ScAs3Se6 [R3m] | HSE06+D3(BJ) | unit cell volume (hexagonal axes, 30 atoms) 654.5 Å³ | volume per atom 21.82 Å³
tetragonal CuCo2O4 (copper cobalt oxide) [I41/amd] | DFT (r2SCAN) | conventional cell volume (28 atoms) 256.8 Å³
Mo3InO9 [P6mm] | PET-OMat-S (machine-learned potential) | cell volume (13 atoms) 192.9 Å³
tetragonal GaIn4PAs4 [I4mm] | DFT (PBE) | volume of the conventional unit cell 450.3 Å³ | number of formula units Z 2
orthorhombic Fe4Co5Ge3 (iron cobalt germanide) [Pmmm] | DFT (r2SCAN) | volume of the conventional unit cell 139.6 Å³ | number of atoms in the cell 12
monoclinic NiAl2O4 (nickel aluminum oxide) [Cm] | r2SCAN+U | unit cell volume 783.7 Å³ | number of atoms in the cell 84
rhombohedral PbMg2I6 (lead magnesium iodide) [R3m] | PBE+D3(BJ) | unit cell volume (hexagonal axes, Z = 3) 972.2 Å³ | volume per atom 36.01 Å³
hexagonal SbCu [P63/mmc] | TM | conventional cell volume (Z = 2) 74.38 Å³ | volume per atom 18.60 Å³
rhombohedral RbZn2BO3F2 [R32] | r2SCAN+rVV10 | cell volume (hexagonal axes, Z = 3) 349.1 Å³
cubic AgScIrPt intermetallic [F-43m] | DFT (PBEsol) | unit cell volume (Z = 4) 256.9 Å³ | volume per atom 16.06 Å³
Sc2InAlN4 [P4mm] | DFT (r2SCAN) | volume of the conventional unit cell 88.95 Å³ | number of formula units Z 1 | volume per atom 11.12 Å³
triclinic ZnAu2SiSeTe3 [P1] | DFT (r2SCAN) | conventional cell volume 473.1 Å³ | number of atoms in the cell 16 | volume per atom 29.57 Å³
trigonal Hg4SnPb3S4 (mercury tin lead sulfide) [P3m1] | DFT (r2SCAN) | unit-cell volume 340.7 Å³ | number of formula units Z 1
orthorhombic ScTaB2 (scandium tantalum boride) [Pmn21] | PET-MAD-S 1.6 (machine-learned potential) | unit-cell volume (Z = 2) 95.79 Å³
cubic PbSn3Te4 (lead tin telluride) [Pm-3m] | r2SCAN+rVV10 | unit cell volume 259.0 Å³ | number of atoms in the cell 8
TiTaIr3Pt3 [R-3m] | DFT (PBEsol) | unit cell volume (hexagonal axes, Z = 3) 352.8 Å³ | volume per atom 14.70 Å³
trigonal MoNbSi2N5 [P3m1] | DFT (r2SCAN) | unit cell volume (9 atoms) 95.76 Å³ | volume per atom 10.64 Å³
triclinic InHg2Se3I [P1] | r2SCAN+rVV10 | volume of the unit cell 214.8 Å³ | number of formula units Z 1
orthorhombic Ga6P2AsSb3 [Pmm2] | DFT (r2SCAN) | volume of the conventional unit cell (Z = 1) 297.0 Å³
triclinic Ta5Cs6SbSi6S30 [P1] | HSEsol | unit cell volume 1247 Å³ | number of atoms in the cell 48 | volume per atom 25.97 Å³
Rb2PoBr6 [Fm-3m] | DFT (PBEsol) | unit cell volume 1267 Å³ | number of formula units Z 4
orthorhombic ZrTe5 (zirconium telluride) [Cmcm] | rVV10 | unit-cell volume (Z = 4) 835.9 Å³
tetragonal Cs2CuAuCl6 (cesium copper gold chloride) [I4/mmm] | hybrid DFT (HSE06) | unit cell volume (Z = 2) 612.4 Å³ | volume per atom 30.62 Å³
Zr2MoAu [P4/mmm] | WC | unit cell volume (4 atoms) 74.87 Å³ | volume per atom 18.72 Å³